[DFT-r2SCAN] CaMg2Se3 (space group No. 71), at T = 300 K: cubic-to-harmonic force ratio in percent at classical thermal displacements = 19, 4ph percentage of the scattering rate of heat-carrying modes = 20, coherence contribution to lattice thermal conductivity in percent = 11
[DFT-r2SCAN] Ba2MgIrO6 (space group No. 225), at T = 600 K: cubic-to-harmonic force ratio in percent at classical thermal displacements = 24, 4ph percentage of the scattering rate of heat-carrying modes = 13, coherence contribution to lattice thermal conductivity in percent = 8
[DFT-r2SCAN] Sr2VN3 (space group No. 15), at T = 300 K: cubic-to-harmonic force ratio in percent at classical thermal displacements = 14, 4ph percentage of the scattering rate of heat-carrying modes = 20, coherence contribution to lattice thermal conductivity in percent = 23
[DFT-r2SCAN] La4O4S3 (space group No. 38), at T = 600 K: cubic-to-harmonic force ratio in percent at classical thermal displacements = 23, 4ph percentage of the scattering rate of heat-carrying modes = 9, coherence contribution to lattice thermal conductivity in percent = 10
[r2SCAN+rVV10] orthorhombic antiperovskite Ba3GeO, at T = 300 K: cubic-to-harmonic force ratio in percent at classical thermal displacements = 20, 4ph percentage of the scattering rate of heat-carrying modes = 11, coherence contribution to lattice thermal conductivity in percent = 20
[r2SCAN+U] CoPtIrO6 (space group No. 163), at T = 300 K: cubic-to-harmonic force ratio in percent at classical thermal displacements = 14, 4ph percentage of the scattering rate of heat-carrying modes = 5, coherence contribution to lattice thermal conductivity in percent = 3
[r2SCAN+rVV10] SrCa3Se4 (space group No. 123), at T = 300 K: cubic-to-harmonic force ratio in percent at classical thermal displacements = 18, 4ph percentage of the scattering rate of heat-carrying modes = 11, coherence contribution to lattice thermal conductivity in percent = 2
[DFT-r2SCAN] La4Al2O9 (space group No. 14), at T = 600 K: cubic-to-harmonic force ratio in percent at classical thermal displacements = 21, 4ph percentage of the scattering rate of heat-carrying modes = 16, coherence contribution to lattice thermal conductivity in percent = 49
[DFT-r2SCAN] Sr3CdIrO6 (space group No. 167), at T = 600 K: cubic-to-harmonic force ratio in percent at classical thermal displacements = 22, 4ph percentage of the scattering rate of heat-carrying modes = 9, coherence contribution to lattice thermal conductivity in percent = 23
[DFT-r2SCAN] Hf2N2S (space group Immm), at 300 K: cubic-to-harmonic force ratio in percent at classical thermal displacements = 13, 4ph percentage of the scattering rate of heat-carrying modes = 10, coherence contribution to lattice thermal conductivity in percent = 1
[DFT-r2SCAN] LaAuO2 (space group No. 71), at T = 300 K: cubic-to-harmonic force ratio in percent at classical thermal displacements = 18, 4ph percentage of the scattering rate of heat-carrying modes = 9, coherence contribution to lattice thermal conductivity in percent = 2
[r2SCAN+rVV10] AlPSe4 (space group No. 23), at T = 600 K: cubic-to-harmonic force ratio in percent at classical thermal displacements = 23, 4ph percentage of the scattering rate of heat-carrying modes = 29, coherence contribution to lattice thermal conductivity in percent = 10
[r2SCAN+rVV10] Ag3NbTe4 (space group No. 215), at T = 600 K: cubic-to-harmonic force ratio in percent at classical thermal displacements = 29, 4ph percentage of the scattering rate of heat-carrying modes = 42, coherence contribution to lattice thermal conductivity in percent = 7
[r2SCAN+U] Zn2Fe3CrO8 (space group No. 166), at T = 600 K: cubic-to-harmonic force ratio in percent at classical thermal displacements = 23, 4ph percentage of the scattering rate of heat-carrying modes = 9, coherence contribution to lattice thermal conductivity in percent = 6
[r2SCAN+U] Fe3OF5 (space group C2/m), at 600 K: cubic-to-harmonic force ratio in percent at classical thermal displacements = 29, 4ph percentage of the scattering rate of heat-carrying modes = 15, coherence contribution to lattice thermal conductivity in percent = 25
[DFT-r2SCAN] Ni3Sn-type MoRh3, at T = 300 K: cubic-to-harmonic force ratio in percent at classical thermal displacements = 14, 4ph percentage of the scattering rate of heat-carrying modes = 14, coherence contribution to lattice thermal conductivity in percent = 2